Computed values

Formula	Space group	Method	Remark	net magnetic moment per f.u. [μB]
orthorhombic ZnAlON	#33	DFT-r2SCAN	-	0.00
trigonal Ba6PdCu	#163	DFT-r2SCAN	-	0.4
tetragonal MnRh5Al4	#123	DFT-r2SCAN	-	4.69
cubic NbFe4Au	#216	r²SCAN+rVV10	-	8.52
tetragonal SnGe5Si4	#82	DFT-HSE06	-	0.00
orthorhombic ThB	#63	DFT-r2SCAN	-	0.00
cubic Rh2FeAl	#225	DFT-r2SCAN	-	4.53
Mn2(SO4)3	P212121	r²SCAN+U	the magnetic order is undecided	0.00
Cs2KOsO6	Fmm2	DFT-HSE06	-	1.0
hexagonal MnSn	#191	DFT-HSE06	other calculations of this phase find no net moment	3.61
RbCoSiO4	Pnma	PBE+U	-	0.00
tetragonal neptunium diantimonide	#129	DFT-r2SCAN	not the ground state	3.33